VCa2O4 (space group No. 14)
functional: r2SCAN+U
AFM ordering temperature (T_N): 4.6 K
T_MFA: 16 K
Weiss constant θ: -11 K
energy width of the spin-wave spectrum: 7.4 meV
maximum magnon propagation speed: 2.9 km/s
minimum spin-wave velocity: 0.89 km/s

Li4MgReO6 (space group C2)
functional: r2SCAN
AFM ordering temperature (T_N): 41 K
T_MFA: 58 K
Weiss constant θ: 29 K
energy width of the spin-wave spectrum: 51 meV
maximum magnon propagation speed: 8.5 km/s
minimum spin-wave velocity: 3.1 km/s
experiment: Li4MgReO6 (C2/m): Curie-Weiss temperature = -166 K

FeNaCl3 (space group No. 11)
functional: r2SCAN+U+rVV10
AFM ordering temperature (T_N): 11 K
T_MFA: 27 K
Weiss constant θ: 23 K
energy width of the spin-wave spectrum: 5.6 meV
maximum magnon propagation speed: 0.43 km/s
minimum spin-wave velocity: 0.07 km/s

RuCaO4 (space group No. 60)
functional: r2SCAN
AFM ordering temperature (T_N): 43 K
T_MFA: 84 K
Weiss constant θ: -145 K
energy width of the spin-wave spectrum: 28 meV
maximum magnon propagation speed: 13 km/s
minimum spin-wave velocity: 2.5 km/s

UAgBa2O6 (space group No. 12)
functional: r2SCAN
AFM ordering temperature (T_N): 37 K
T_MFA: 82 K
Weiss constant θ: -84 K
energy width of the spin-wave spectrum: 44 meV
maximum magnon propagation speed: 39 km/s

IrNiO4 (space group No. 65)
functional: r2SCAN
AFM ordering temperature (T_N): 354 K
T_MFA: 502 K
energy width of the spin-wave spectrum: 356 meV
maximum magnon propagation speed: 53 km/s

VTiRbS4 (space group No. 8)
functional: r2SCAN
AFM ordering temperature (T_N): 73 K
T_MFA: 210 K
Weiss constant θ: 137 K
energy width of the spin-wave spectrum: 99 meV
maximum magnon propagation speed: 12 km/s

hematophanite (Fe3Pb4O8Cl)
functional: r2SCAN
AFM ordering temperature (T_N): 587 K
T_MFA: 1040 K
Weiss constant θ: -1050 K
energy width of the spin-wave spectrum: 124 meV
maximum magnon propagation speed: 40 km/s
minimum spin-wave velocity: 8.1 km/s